In2NP in P-4m2
functional: PET-OMAD-S (machine-learned potential)
elastic constant C44: 41.00 GPa
Poisson's ratio (Hill average): 0.311
Vickers hardness (empirical estimate): 5.927 GPa
longitudinal speed of sound in a polycrystal: 5.019 km/s
transverse speed of sound in a polycrystal: 2.626 km/s
elastic Debye temperature: 322.1 K

PtHfSi in F-43m
functional: PBEsol
elastic constant C44: 85.66 GPa
Poisson's ratio (Hill average): 0.321
longitudinal speed of sound in a polycrystal: 4.710 km/s
transverse speed of sound in a polycrystal: 2.416 km/s
elastic Debye temperature: 305.4 K